## Ti3PdO in Cmcm
r²SCAN results
shortest Ti–O distance: 2.08 Å
shortest Ti–Pd distance: 2.62 Å

## CuAsS2 in Pnma
r2SCAN+rVV10 results
shortest As–S distance: 2.23 Å
shortest Cu–S distance: 2.24 Å

## Fe4Ni5Pt2 in C2/m
r²SCAN results
shortest Fe–Ni distance: 2.36 Å
shortest Fe–Pt distance: 2.53 Å

## FeSb2O6 in P42/mnm
r²SCAN results
shortest Sb–O distance: 2.00 Å
shortest Fe–O distance: 2.05 Å

## monoclinic silver antimony sulfide in C2/c
r²SCAN results
shortest Ag–S distance: 2.39 Å
shortest Sb–S distance: 2.45 Å

## SrCrO(AsO4) in C2/c
r2SCAN+U results
shortest As–O distance: 1.70 Å
shortest Cr–O distance: 1.88 Å
shortest Sr–O distance: 2.36 Å

## RbAuTe in Pmma
r2SCAN+rVV10 results
shortest Au–Te distance: 2.62 Å
shortest Rb–Au distance: 3.59 Å

## LaPdCuSn2 in P4/nmm
r²SCAN results
shortest Cu–Sn distance: 2.62 Å
shortest Pd–Sn distance: 2.64 Å
shortest La–Cu distance: 3.42 Å

## Ba2EuO3Br in P4/nmm
r²SCAN results
shortest Eu–O distance: 2.21 Å
shortest Ba–O distance: 2.46 Å
shortest Eu–Br distance: 3.25 Å

## Rb2TiI2Cl4 in I4/mmm
r2SCAN+rVV10 results
shortest Ti–Cl distance: 2.33 Å
shortest Ti–I distance: 2.78 Å
shortest Rb–Cl distance: 3.69 Å

## Sr2BiAlO6 in I4/m
r²SCAN results
shortest Al–O distance: 1.91 Å
shortest Bi–O distance: 2.08 Å
shortest Sr–O distance: 2.60 Å

## Fr2KErCl6 in Fm-3m
r2SCAN+rVV10 results
shortest Er–Cl distance: 2.59 Å
shortest K–Cl distance: 2.94 Å
shortest Fr–Cl distance: 3.91 Å